Computed values

BaGeP$_{3}$ (space group Cmcm, no. 63) / DFT (r2SCAN) / total spin moment 0.00 μB per formula unit
Sr4Th3Sn2As8 (space group R-3m) / HSEsol / total spin moment 0.00 μB per formula unit
ThOSe (thorium oxyselenide) (space group P4/nmm, no. 129) / hybrid DFT (HSE06) / total spin moment 0.00 μB per formula unit
LaSiBr (space group P$\bar{3}$m1, no. 164) / DFT-LDA / total spin moment 0.00 μB per formula unit
SnTa$_{2}$Se$_{4}$ (tin tantalum selenide) (space group R$\bar{3}$m, no. 166) / optB86b-vdW / total spin moment 0.00 μB per formula unit
Li4Cr5Sn3O16 (space group Cm) / DFT (r2SCAN) (remark: another spin order may be lower) / total spin moment 14.0 μB per formula unit
TlCl (space group Fm-3m) / DFT (r2SCAN) / total spin moment 0.00 μB per formula unit
ilmenite-type zinc metatitanate (space group R$\bar{3}$, no. 148) / r2SCAN+U+rVV10 / total spin moment 0.00 μB per formula unit
Tc$_{3}$BeAlSi$_{4}$ (technetium beryllium aluminum silicide) (space group Imm2, no. 44) / DFT (r2SCAN) / total spin moment 0.00 μB per formula unit
SrIr$_{2}$Ge$_{2}$ (strontium iridium germanide) (space group I4/mmm, no. 139) / DFT (r2SCAN) / total spin moment 0.00 μB per formula unit
SrYZr2N4 (space group R-3m) / DFT (r2SCAN) / total spin moment 0.00 μB per formula unit
Sr2ThP2 (space group R-3m) / DFT (PBE) / total spin moment 0.00 μB per formula unit
Ba$_{2}$Ge (barium germanide) (space group P4$_{2}$/mnm, no. 136) / DFT (PBE) / total spin moment 0.00 μB per formula unit
Rb$_{4}$LiMn$_{3}$Br$_{12}$ (rubidium lithium manganese bromide) (space group Im$\bar{3}$m, no. 229) / r2SCAN+U+rVV10 / total spin moment 14.0 μB per formula unit
Sm$_{2}$RhGe$_{3}$ (samarium rhodium germanide) (space group P6/mmm, no. 191) / DFT (r2SCAN) (remark: 4f moments left out) / total spin moment 0.00 μB per formula unit
Ba$_{3}$VO$_{5}$ (barium vanadium oxide) (space group I4/mcm, no. 140) / r2SCAN+U (remark: the magnetic order is undecided) / total spin moment 0.00 μB per formula unit
Cu2SiS3 (space group C2) / DFT (r2SCAN) / total spin moment 0.00 μB per formula unit
MgFe$_{2}$O$_{4}$ (magnesium ferrite) (space group Fd$\bar{3}$m, no. 227) / DFT (r2SCAN) / total spin moment 0.00 μB per formula unit
Na$_{2}$SiP$_{2}$ (space group Ibam, no. 72) / hybrid DFT (HSE06) / total spin moment 0.00 μB per formula unit
Pd(CN)$_{2}$ (space group Fdd2, no. 43) / r2SCAN+rVV10 / total spin moment 0.00 μB per formula unit
thiospinel CuRh$_{2}$S$_{4}$ / r2SCAN0 / total spin moment 0.00 μB per formula unit
SrHo$_{2}$Te$_{3}$ (strontium holmium telluride) (space group P$\bar{3}$m1, no. 164) / DFT (r2SCAN) (remark: 4f moments left out) / total spin moment 0.00 μB per formula unit
Y$_{2}$Te$_{3}$ (yttrium(III) telluride) (space group C2/m, no. 12) / r2SCAN+D4 / total spin moment 0.00 μB per formula unit
CaPbSe$_{2}$ (calcium lead selenide) (space group R$\bar{3}$m, no. 166) / r2SCAN+rVV10 / total spin moment 0.00 μB per formula unit